{"compound": "Y2TeS2", "space_group": "Immm", "method": "strained cells' levels (r2SCAN, without spin-orbit coupling)", "holes' deformation potential [eV]": 2.8}
{"compound": "Mg3TeSe2", "space_group": "Cmc21", "system": "temperature: 600, bands: hse06, carriers: holes, doping: 19", "method": "strained cells' levels (r2SCAN, without spin-orbit coupling)", "holes' deformation potential [eV]": 2.3}